DFT results

Formula	Symmetry	experiment	Functional	Remark	Result
Ta2Fe4GaAl	P4/mmm	-	DFT-PBEsol	-	ρ 11.35 g cm⁻³; formation energy with respect to competing phases 0 meV atom⁻¹
Y2(CN2)3	#12	-	DFT-r2SCAN	-	ρ 3.53 g cm⁻³; formation energy with respect to competing phases -217 meV atom⁻¹; crystal binding energy relative to isolated atoms 6.37 eV/atom
Au3Sn2Si3P6	I-43m	-	r2SCAN+rVV10	-	ρ 6.68 g cm⁻³; formation energy with respect to competing phases -5 meV atom⁻¹; crystal binding energy relative to isolated atoms 4.04 eV/atom
Ti2O3	#15	Ti2O3 (corundum, R-3c): density = 4.574 g/cm³ (298 K, X-ray diffraction)	r2SCAN+U	-	ρ 4.40 g cm⁻³
Rh4SbAs3	#6	-	r2SCAN+rVV10	-	ρ 9.68 g cm⁻³; formation energy with respect to competing phases 33 meV atom⁻¹; crystal binding energy relative to isolated atoms 4.91 eV/atom; DOS at EF 0.43 per eV per atom
Li4Mn4CN2S	#30	-	DFT-r2SCAN	-	ρ 3.68 g cm⁻³; formation energy with respect to competing phases 98 meV atom⁻¹; crystal binding energy relative to isolated atoms 3.89 eV/atom
amorphous Si88Al12 oxide	-	-	r2SCAN+rVV10	a learned potential made the glass	mass density 2.305 g cm⁻³; E 73.013 GPa; mean coordination of the cations 4.005; mean bond length 1.634 Å; formation energy per atom -2.983 eV/atom
Ti3WN6	Fdd2	-	DFT-r2SCAN	-	ρ 6.12 g cm⁻³; crystal binding energy relative to isolated atoms 6.21 eV/atom